{"formula": "Cl5CuNp", "sg": "C2/c, #15", "xc": "r²SCAN+rVV10 shifted to the HSE06 gap", "calculated absorption onset relative to the band gap [eV]": 0.05, "photon energy hν at the 10 per micron onset of direct absorption [eV]": 2.00, "coefficient of direct absorption for 589 nm light [per μm]": 23, "ideal solar cell efficiency for a 0.5 μm thick absorber with direct absorption only [%]": 24.8}
{"formula": "F6PdTl", "sg": "P-1, #2", "xc": "r²SCAN shifted to the HSE06 gap", "calculated absorption onset relative to the band gap [eV]": 0.40, "photon energy hν at the 10 per micron onset of direct absorption [eV]": 3.03, "coefficient of direct absorption for 589 nm light [per μm]": 0.00, "ideal solar cell efficiency for a 0.5 μm thick absorber with direct absorption only [%]": 9.1}
{"formula": "Er7IrI12", "sg": "R-3", "xc": "r²SCAN+rVV10 shifted to the HSE06 gap", "remark": "4f levels left out", "calculated absorption onset relative to the band gap [eV]": 0.14, "photon energy hν at the 10 per micron onset of direct absorption [eV]": 1.22, "coefficient of direct absorption for 589 nm light [per μm]": 5.4, "ideal solar cell efficiency for a 0.5 μm thick absorber with direct absorption only [%]": 19.9}
{"formula": "N2S3Y4", "sg": "Pnnm, #58", "xc": "r²SCAN shifted to the HSE06 gap", "calculated absorption onset relative to the band gap [eV]": 0.48, "photon energy hν at the 10 per micron onset of direct absorption [eV]": 3.55, "coefficient of direct absorption for 589 nm light [per μm]": 0.00, "ideal solar cell efficiency for a 0.5 μm thick absorber with direct absorption only [%]": 7.7}
{"formula": "Pr4O3I4", "sg": "Pmm2", "xc": "r²SCAN+rVV10 shifted to the HSE06 gap", "remark": "4f levels left out", "calculated absorption onset relative to the band gap [eV]": 0.41, "photon energy hν at the 10 per micron onset of direct absorption [eV]": 1.80, "coefficient of direct absorption for 589 nm light [per μm]": 13, "ideal solar cell efficiency for a 0.5 μm thick absorber with direct absorption only [%]": 20.4}
{"formula": "Bi2CuNbO6", "sg": "P21/c", "xc": "r²SCAN shifted to the HSE06 gap", "calculated absorption onset relative to the band gap [eV]": 0.29, "photon energy hν at the 10 per micron onset of direct absorption [eV]": 3.05, "coefficient of direct absorption for 589 nm light [per μm]": 0.00, "ideal solar cell efficiency for a 0.5 μm thick absorber with direct absorption only [%]": 6.5}
{"formula": "Ba3STe2", "sg": "P-3m1, #164", "xc": "r²SCAN+rVV10 shifted to the HSE06 gap", "calculated absorption onset relative to the band gap [eV]": 0.38, "photon energy hν at the 10 per micron onset of direct absorption [eV]": 2.96, "coefficient of direct absorption for 589 nm light [per μm]": 0.00, "ideal solar cell efficiency for a 0.5 μm thick absorber with direct absorption only [%]": 7.6}
{"formula": "HfNa2Np2S6", "sg": "C2/m, #12", "xc": "r²SCAN shifted to the HSE06 gap", "calculated absorption onset relative to the band gap [eV]": 0.32, "photon energy hν at the 10 per micron onset of direct absorption [eV]": 1.69, "coefficient of direct absorption for 589 nm light [per μm]": 20, "ideal solar cell efficiency for a 0.5 μm thick absorber with direct absorption only [%]": 22.7}